- ordered MgAs$_{0.5}$P$_{3.5}$ [P1, #1]: SCAN+rVV10 (remark: doubtful: it includes the strain energy of another functional's geometry) energy of mixing from MgP4 and MgAs4 in the P21/c structure 12.81 meV/atom